Calculated properties

Formula & Symmetry & Method & Remark & Total magnetic moment [μB per formula unit] \\
\hline
RuAg$_3$ & P$\bar{6}$m2, No. 187 & WC & doubtful; another spin order may be lower & 0.62 \\
ThBiSb & I4/mmm, No. 139 & DFT-PBEsol & - & 0.00 \\
Sr$_3$Fe$_3$SbSi$_2$O$_{14}$ & P321, No. 150 & r2SCAN+U & the magnetic order is undecided & 5.00 \\
Heusler TiCo$_2$Sn & Fm$\bar{3}$m, No. 225 & DFT-PBEsol & - & 1.98 \\
Sr$_7$CaSn$_8$F$_{48}$ & Fm$\bar{3}$m, No. 225 & r2SCAN0 & - & 0.00 \\
Bi$_3$Se$_4$ & R$\bar{3}$m, No. 166 & r2SCAN+D4 & - & 0.00 \\
MoAu$_3$ & Pmmn, No. 59 & OFR2 & another spin order may be lower & 0.99 \\
Cs$_2$PaUSe$_6$ & Fm$\bar{3}$m, No. 225 & r2SCAN+rVV10 & - & 0.00 \\
Cr$_4$Al$_{11}$ & P$\bar{1}$, No. 2 & PBEsol+SOC & other calculations of this phase find no net moment & 4.14 \\
Li$_4$Re$_5$N$_{10}$ & Cm, No. 8 & DFT-r2SCAN & - & 0.00 \\
LaVAl$_2$ & Cmcm, No. 63 & DFT-r2SCAN & - & 0.00 \\
AgGa$_4$Se$_7$ & Pmn2$_1$, No. 31 & r2SCAN+rVV10 & - & 0.99 \\
Sr$_2$RuZnO$_6$ & C2/m, No. 12 & WC & - & 1.99 \\
NaCl-type NpP & - & DFT-HSE06 & - & 3.68 \\
GdCd$_4$O(BO$_3$)$_3$ & Cm, No. 8 & optB86b-vdW & - & 7.00 \\
CrAgTe$_4$ & P2/m, No. 10 & optPBE-vdW & not the ground state & 2.69 \\
ZnHPO$_4$·H$_2$O & P1, No. 1 & r2SCAN+rVV10 & - & 0.00 \\
siderite (FeCO$_3$) & - & DFT-PBE & in its own antiferromagnetic order & 0.00 \\
LiCo$_2$O$_4$ & Imma, No. 74 & HSE03 & not the ground state & 5.00 \\
Cr2TiHf2N5 & Imm2 & DFT-PBEsol & another spin order may be lower & 3.61 \\
CuNiCo$_4$ & F$\bar{4}$3m, No. 216 & PBEsol+SOC & another spin order may be lower & 7.52 \\
Ir4ZnB3 & Amm2 & DFT-PBE & - & 0.00 \\
A15 Nb$_3$Ir & - & DFT-r2SCAN & - & 0.00 \\
NiFe$_3$N & Pm$\bar{3}$m, No. 221 & WC & - & 7.85 \\
Ti$_2$Cu$_3$Al & Cmmm, No. 65 & optB88-vdW & another spin order may be lower & 1.37 \\
Zr$_5$OsSb$_3$ & P6$_3$/mcm, No. 193 & DFT-r2SCAN & - & 0.00 \\
Fe$_3$Cd$_2$B$_2$ & Cmmm, No. 65 & DFT-r2SCAN & another spin order may be lower & 5.24 \\
Mn2Fe6AuN9 & R-3m & DFT-r2SCAN & - & 0.00 \\
Ni3In & P63/mmc & DFT-r2SCAN & - & 0.00 \\
TaCl$_3$ & C2/m, No. 12 & DFT-r2SCAN & - & 0.00 \\
Mg$_2$AsN$_3$ & Cmc2$_1$, No. 36 & DFT-r2SCAN & - & 0.00 \\
CsRbHf$_4$Zr$_4$N$_{10}$ & Pm, No. 6 & DFT-r2SCAN & - & 0.00 \\